{"formula": "cesium selenite (Cs₂SeO₃)", "sg": "P3̄m1", "case": "temperature: 300", "xc": "Boltzmann equation in r2SCAN", "mean width of the phonons, as a share of their frequency, at 300 K by the Boltzmann equation in r2SCAN [%]": 58.05}
{"formula": "Ag2SiS3", "sg": "P21/c", "xc": "Boltzmann equation in r2SCAN+rVV10", "mean width of the phonons, as a share of their frequency, at 300 K by the Boltzmann equation in r2SCAN [%]": 13.61}
{"formula": "ZnThN₂", "sg": "R3̄m", "case": "temperature: 300", "xc": "Boltzmann equation in r2SCAN", "mean width of the phonons, as a share of their frequency, at 300 K by the Boltzmann equation in r2SCAN [%]": 1.54, "share of the lattice thermal conductivity that is tunnelling between modes at 300 K by the Boltzmann equation in r2SCAN [%]": 0.52}